First-principles data

Sc₇Sb (space group No. 225) was studied in r²SCAN, where its N(E_F) including spin-orbit coupling equals 0.98 per eV per atom. AgPtRhO₄ (space group No. 74) (at 300 K) was studied in r²SCAN, where its median mean free path Λ of thermal energy carriers equals 14 nm, its v_median of heat-carrying phonons equals 2.1 km s⁻¹ and its median lifetime of heat-carrying phonons equals 7.9 ps. BaPdZn₂Si (space group No. 107) (+4.5% shear strain between [110] and [001]) was studied in r²SCAN, where its lowest optical-branch frequency at the BZ center (negative for an imaginary mode) equals 78.29 cm⁻¹. Within r²SCAN, KCa3Pd8 (space group R3m) is found to have a magnetization M of 0.00 μB per atom. Mn₄NiPt₅ (space group No. 47) was studied in r²SCAN + SOC, where its Ni orbital moment for magnetization along the b axis equals 0.035 μ_B. Within r²SCAN, Sm₃Si₆N₁₁ (space group No. 100) is found to have a ΔE_f of -1.53 eV/atom. Ca2YNbO6 (space group P21/c) was studied in r²SCAN, where its r2SCAN-BTE phonon thermal conductivity at 300 K, maximised over all directions equals 2.96 W/mK. C₁₄H₁₁N₃O₂ (space group No. 2) was studied in r²SCAN+rVV10 shifted to the HSE06 gap, where its direct optical absorption onset E_onset at 1 μm⁻¹ equals 3.03 eV, its computed energy difference ΔE (absorption onset minus band gap) equals 0.09 eV, its direct optical absorption onset E_onset at 10 μm⁻¹ equals 3.99 eV, its absorption coefficient at 589 nm from direct transitions equals 0.00 per μm and its ideal solar cell efficiency for a 0.5 μm thick absorber with direct absorption only equals 3.2 %.